First-principles data

Within r2SCAN+rVV10, CdZn2BeTe4 (P-42m, no. 111) is found to have a conventional cell volume (Z = 1) of 224.9 Å³.